DFT results

| compound | symmetry | functional | result | lab value |
|---|---|---|---|---|
| Zr2Ge | I4/mcm | r2SCAN meta-GGA | G 90 GPa; elastic modulus (E) 219 GPa | - |
| BaMg<sub>2</sub>Zn<sub>2</sub>Sn<sub>2</sub> | R-3m | r2SCAN meta-GGA | G 23.2 GPa; elastic modulus (E) 58.9 GPa; Poisson ratio 0.27; volumetric mass density 5.26 g/cm^3; inverse volume compressibility 42.4 GPa; universal anisotropy 2.0 | - |
| MnVO<sub>4</sub> | C2/m | r2SCAN+U | G 50 GPa; elastic modulus (E) 130 GPa | - |
| YB<sub>3</sub>O<sub>6</sub> (yttrium metaborate) | Pbcn | r2SCAN+rVV10 | G 62 GPa; elastic modulus (E) 160 GPa | - |
| EuIn<sub>2</sub>As<sub>2</sub> | P6<sub>3</sub>/mmc | r2SCAN+rVV10 | G 32.0 GPa; elastic modulus (E) 80.1 GPa; Poisson ratio 0.25; volumetric mass density 6.45 g/cm^3; inverse volume compressibility 54.0 GPa; universal anisotropy 0.02 | density = 6.438 g/cm³ (hexagonal, single crystal, 90 K, calculated from X-ray cell) |
| MgNiIrSn | I-4m2 | r2SCAN meta-GGA | G 63.5 GPa; elastic modulus (E) 168 GPa; Poisson ratio 0.32; volumetric mass density 10.8 g/cm^3; inverse volume compressibility 159 GPa; universal anisotropy 1.4 | - |
| Tm(OH)<sub>2</sub>Cl | Pnma | r2SCAN+rVV10 | G 38.9 GPa; elastic modulus (E) 97.5 GPa; Poisson ratio 0.25; volumetric mass density 5.89 g/cm^3; inverse volume compressibility 62.3 GPa; universal anisotropy 0.72 | - |
| Sc3VO6 | Ibca | r2SCAN+U | G 86 GPa; elastic modulus (E) 224 GPa | - |
| BaCa<sub>2</sub>Mg<sub>2</sub>Sn<sub>2</sub> | R-3m | r2SCAN meta-GGA | G 24.6 GPa; elastic modulus (E) 59.1 GPa; Poisson ratio 0.20; volumetric mass density 3.84 g/cm^3; inverse volume compressibility 32.8 GPa; universal anisotropy 0.29 | - |
| Na<sub>2</sub>SeO<sub>3</sub> (disodium selenite) | P2<sub>1</sub>/c | r2SCAN meta-GGA | G 22.6 GPa; elastic modulus (E) 56.5 GPa; Poisson ratio 0.25; volumetric mass density 3.49 g/cm^3; inverse volume compressibility 36.4 GPa; universal anisotropy 0.32 | density = 3.4 g/cm³ (monoclinic) |
| Li<sub>2</sub>Sm<sub>2</sub>Ge<sub>3</sub> | Cmcm | r2SCAN meta-GGA | G 53 GPa; elastic modulus (E) 127 GPa | - |
| CsBiO2 | Pbcm | r2SCAN meta-GGA | G 8 GPa; elastic modulus (E) 20 GPa | - |
| Ti4GaGe3Sb3Te | P-4m2 | r2SCAN meta-GGA | G 51 GPa; elastic modulus (E) 120 GPa | - |
| Ca<sub>2</sub>Pd<sub>4</sub>InAs<sub>3</sub> | P-4m2 | r2SCAN meta-GGA | G 26.0 GPa; elastic modulus (E) 71.5 GPa; Poisson ratio 0.38; volumetric mass density 7.18 g/cm^3; inverse volume compressibility 93.3 GPa; universal anisotropy 0.21 | - |
| Ba<sub>3</sub>LaRhO<sub>6</sub> | R-3c | r2SCAN meta-GGA | G 49.3 GPa; elastic modulus (E) 128 GPa; Poisson ratio 0.29; volumetric mass density 6.74 g/cm^3; inverse volume compressibility 102 GPa; universal anisotropy 0.24 | - |
| Ag₂TeSeS₂ | #9 | r2SCAN+rVV10 | G 9.0 GPa; elastic modulus (E) 24.1 GPa; Poisson ratio 0.34; volumetric mass density 5.75 g/cm^3; inverse volume compressibility 16.5 GPa; universal anisotropy 4.9 | - |